Within PBE+D2, Mo₂S₂SeTe in #156 is found to have a volume of the conventional unit cell of 122.5 Å³ and a number of formula units Z of 1.
Sc2CoAg in P4/mmm was studied in r2SCAN, where its cell volume V equals 71.14 Å³ and its number of atoms in the cell equals 4.
Within HSE06, Sb2O2Te in I4/mmm is found to have a unit cell volume (10 atoms) of 183.7 Å³.
ZnCdY₂As₂O₂ in #115 was studied in HSE06, where its unit cell volume equals 145.4 Å³ and its number of formula units Z equals 1.